hcp Ho (space group No. 194)
functional: r²SCANh
unit cell volume: 64.08 Å³
number of atoms in the cell: 2
volume per atom: 32.04 Å³